DFT results

Crystal & Space group & Method & N(E$_{F}$) [per eV per atom] \\
\hline
Y2FeB & R3m & r2SCAN+rVV10 & 0.59 \\
In3 Mg4 Pd2 & C2/m & r2SCAN & 0.25 \\
Cr1 Rh6 W1 & P4/mmm & r2SCAN & 0.80 \\
Nb1 Pt2 Zn1 & P4/mmm & r2SCAN & 0.32 \\
Nb1 Ta8 & I4/mmm & r2SCAN & 1.30 \\
Ca1 P1 Pt1 & I4$_{1}$md & r2SCAN & 0.31 \\
Ag6InO8(NO3) & Fmm2 & r2SCAN & 0.35 \\
Ba2 Pd1 Pt1 Zn6 & Fm$\bar{3}$m & r2SCAN & 0.38 \\